DFT results

ScNbCoRu (P4mm, No. 99) / r2SCAN / mean imaginary dielectric constant ε₂ due to interband transitions at wavelengths of 800 to 2500 nm 19
YTlSe3 (R3m) / r2SCAN+D3(BJ) / electron effective mass 0.22 m_0
FeCoPtNi (I-4m2, No. 119), V_Co[0], supercell of 32 atoms / r2SCAN / average outward breathing displacement of the defect's nearest neighbours -0.019 Å / largest displacement of a host atom 0.072 Å
SiO2(001) [P4_12_12]/tetragonal Zr3GeO8(001) / r2SCAN+rVV10 with HSE06 band edges / valence band offset of SiO2 with respect to Zr3GeO8 -0.86 eV / conduction band offset of SiO2 with respect to Zr3GeO8 0.98 eV
ThMn6Ga2Sn4 (P6/mmm), (0001) surface / r2SCAN / surface formation energy 0.93 J/m2
LaGa2Al4 (Cmmm) / r2SCAN / cell volume per atom 19.2 A^3/atom
Ti4AsSbBi2 (P2/m) / PET-MAD-S 1.6 (machine-learned potential) / cell volume per atom 21.3 A^3/atom
ZrGe (P63/mmc) / TM / cell volume per atom 19.8 A^3/atom
KNiPaS3 (Cmcm) / r2SCAN / occupied Pa 5f band center relative to the valence band maximum -1.85 eV / sulfur 3p occupation number per atom 4.5 / occupied S 3p band center relative to the valence band maximum -3.83 eV
Sn3ZnO4 (Amm2, No. 38), under biaxial strain of -3% in the (001) plane, other dimensions fixed / rVV10 / lowest optical phonon frequency at Γ (imaginary shown as negative) 67.77 cm-1
Ga4AlP2Sb3 (Cm) / LDA / electron effective mass 0.04 m_0
NaLiMgSe2 (P3m1, No. 156), using the NaLiMgS2 cell parameters / r2SCAN / average nearest-neighbor distance 2.531 Å / average distance from the Se site to the atoms in its nearest-neighbour shell 2.630 Å
Ca2NbMoO6 (C2/m, No. 12) / r2SCAN+U and HSE06 / vibrational frequency with the highest IR intensity 543 cm-1 / IR intensity of the most intense mode 2532 km/mol / IR intensity summed over all modes 13418 km/mol / highest longitudinal-optic (LO) polar mode frequency 756 cm-1
Mo(SO4)S (P4/nmm, No. 129) / r2SCAN+U / maximum on-site magnetic moment 1.58 μ_B / magnetisation μ0M 0.00 T / energy by which FM order is favored over the best competing order -3 meV per magnetic atom
SnN2Te2 (C2/m, No. 12) / r2SCAN+rVV10 / D(EF) 0.24 per eV per atom
SnTe2 (tin ditelluride) (P2_1/m, No. 11) / r2SCAN+rVV10 / real permittivity ε′ at 633 nm -4.2 / imaginary dielectric function ε2(633 nm) 17